DFT results

Q: What does AM05 give for SbSe (space group Fm-3m)?
A: The volume of the conventional unit cell (8 atoms) is 206.2 Å³.

Q: What does DFT (r2SCAN) give for Ca3As2P (space group P-62m)?
A: The volume of the conventional unit cell (Z = 2) is 306.5 Å³.

Task: estimate the rev-vdW-DF2 result for NaErS2 (space group R-3m).
Answer: volume of the conventional unit cell (hexagonal axes) 263.2 Å³ and number of atoms in the cell 12

Q: What does DFT (r2SCAN) give for BaCaZn2Sn2 (space group C2/m) (remark: doubtful: it relaxed to a cell whose proportions differ from the given one's by over 8%)?
A: The volume of the conventional unit cell is 335.5 Å³ and the number of formula units Z is 2.

Task: estimate the PET-OMat-S (machine-learned potential) result for Co3Cu3Al2 (space group Amm2).
Answer: volume of the conventional unit cell 188.2 Å³, number of formula units Z 2 and volume per atom 11.76 Å³

Task: estimate the DFT (PBE) result for CrB-type NiB.
Answer: volume of the conventional unit cell (Z = 4) 64.80 Å³

Task: estimate the MACE-MPA-0 (machine-learned potential) result for InSb.
Answer: volume of the conventional unit cell (Z = 4) 289.0 Å³ and volume per atom 36.12 Å³

Task: estimate the rVV10 result for MoS3 (space group P21/m).
Answer: volume of the conventional unit cell 194.3 Å³, number of atoms in the cell 8 and volume per atom 24.28 Å³

Task: estimate the DFT (r2SCAN) result for Co2Ge3Se8 (space group I-4).
Answer: volume of the conventional unit cell 644.5 Å³, number of formula units Z 2 and volume per atom 24.79 Å³

Q: What does hybrid DFT (HSE06) give for ZrMnIn3 (space group P2/m) (remark: not the ground state)?
A: The volume of the conventional unit cell (10 atoms) is 215.9 Å³.

Task: estimate the DFT (r2SCAN) result for MoIrPd (space group P2/m).
Answer: volume of the conventional unit cell 266.2 Å³ and number of atoms in the cell 18

Task: estimate the SevenNet-0 (machine-learned potential) result for NaCl-type ZrP.
Answer: volume of the conventional unit cell (8 atoms) 149.1 Å³